We ran DFT-r2SCAN on La3Pd4Al4 (Immm) and found that its DOS at EF is 0.44 per eV per atom.